[r2SCAN+rVV10] CaLa2Se4 (I-42d): lattice vibrational entropy at 50 K = 33.6 J/(mol K), lattice vibrational entropy at 100 K = 104.3 J/(mol K), lattice vibrational entropy at 200 K = 207.9 J/(mol K), lattice vibrational entropy at 298 K = 273.7 J/(mol K), lattice vibrational entropy at 600 K = 394.1 J/(mol K), lattice vibrational entropy at 1000 K = 482.3 J/(mol K)
[r²SCAN] Y5Sc2 (C2/c): E_hull = 30 meV/atom, cohesive energy = 4.06 eV atom⁻¹, D(E_F) = 0.89 per eV per atom, bare electronic specific heat coefficient γ = 14.70 mJ/(mol K²), ρ_calc = 4.07 g cm⁻³
[r2SCAN+U] NiAuO2 (R-3m): E_hull = 0.0 meV/atom, D(E_F) = 0.55 per eV per atom, bare electronic specific heat coefficient γ = 5.20 mJ/(mol K²), ρ_calc = 10.32 g cm⁻³, formation energy with SOC = -0.773 eV atom⁻¹
[r2SCAN+U] La3FeO7 (Cmcm): E_hull = 99 meV/atom, D(E_F) = 0.21 per eV per atom, bare electronic specific heat coefficient γ = 5.5 mJ/(mol K²), ρ_calc = 6.28 g cm⁻³
[r2SCAN+rVV10] CaLa3Y2Te6 (C2/m): E_hull = 22 meV/atom, cohesive energy = 4.96 eV atom⁻¹, D(E_F) = 0.60 per eV per atom, bare electronic specific heat coefficient γ = 17.0 mJ/(mol K²), ρ_calc = 6.12 g cm⁻³, formation energy with SOC = -1.739 eV atom⁻¹
[r2SCAN+rVV10, harmonic, at constant volume] Ga15BiSb16 (I-43m), element: Bi: lattice specific heat at 298 K in the harmonic approximation (r2SCAN) = 762 J/(mol K)
[r²SCAN] CsPr(CO3)2 (P-1): lattice vibrational entropy at 50 K = 29 J/(mol K), lattice vibrational entropy at 100 K = 79 J/(mol K), lattice vibrational entropy at 200 K = 161 J/(mol K), lattice vibrational entropy at 298 K = 222 J/(mol K), lattice vibrational entropy at 600 K = 352 J/(mol K), lattice vibrational entropy at 1000 K = 465 J/(mol K)
[r²SCAN] Ba3InGaSn2 (Imm2): E_hull = 15 meV/atom, cohesive energy = 3.29 eV atom⁻¹, D(E_F) = 0.35 per eV per atom, bare electronic specific heat coefficient γ = 5.81 mJ/(mol K²), ρ_calc = 5.38 g cm⁻³, formation energy with SOC = -0.740 eV atom⁻¹